{"formula": "Na7Al(CO3)2(HCO3)2F4", "sg": "P-1, No. 2", "xc": "r2SCAN meta-GGA", "electrons per atom (filled shells, Al 3p)": 0.6, "band centre from the valence band top (filled shells, Al 3p) [eV]": -5.41, "electrons per atom (filled shells, H 1s)": 0.4, "band centre from the valence band top (filled shells, H 1s) [eV]": -8.06, "electrons per atom (filled shells, C 2p)": 1.4, "band centre from the valence band top (filled shells, C 2p) [eV]": -5.80}
{"formula": "Pt5CdSb (platinum cadmium antimonide)", "sg": "P4/mmm, No. 123", "xc": "r2SCAN meta-GGA", "electrons per atom (filled shells, Pt 5d)": 9.1, "band centre from the Fermi level (filled shells, Pt 5d) [eV]": -2.96, "electrons per atom (filled shells, Cd 4d)": 10, "band centre from the Fermi level (filled shells, Cd 4d) [eV]": -8.69, "electrons per atom (filled shells, Sb 5s)": 1.6, "band centre from the Fermi level (filled shells, Sb 5s) [eV]": -10.49}
{"formula": "ordered Zr0.5Ti1.5Ru", "sg": "P4/mmm, No. 123", "xc": "r2SCAN meta-GGA", "electrons per atom (filled shells, Zr 4d)": 3.4, "band centre from the Fermi level (filled shells, Zr 4d) [eV]": -1.32, "electrons per atom (filled shells, Ti 3d)": 2.8, "band centre from the Fermi level (filled shells, Ti 3d) [eV]": -2.05, "electrons per atom (filled shells, Ru 4d)": 7.4, "band centre from the Fermi level (filled shells, Ru 4d) [eV]": -2.90}
{"formula": "TiNbCr4 intermetallic", "sg": "F-43m, No. 216", "xc": "r2SCAN meta-GGA", "electrons per atom (filled shells, Ti 3d)": 2.7, "band centre from the Fermi level (filled shells, Ti 3d) [eV]": -1.75, "electrons per atom (filled shells, Nb 4d)": 4.2, "band centre from the Fermi level (filled shells, Nb 4d) [eV]": -2.20, "electrons per atom (filled shells, Cr 3d)": 5.2, "band centre from the Fermi level (filled shells, Cr 3d) [eV]": -2.02}